Calculated properties

We ran r2SCAN on orthorhombic Al9Zn2Sr3 in Immm, #71 and found that its unscreened Drude ħω_p is 4.11 eV, its minimum unscreened plasma energy over polarizations is 3.93 eV, its ħω of the lowest plasmon is 12.81 eV, its plasmonic FOM (−Re ε/Im ε) at 633 nm is 0.17, its percentage of solar radiation absorbed by an opaque slab is 35 % and its VLT (10 nm film) is 16 %.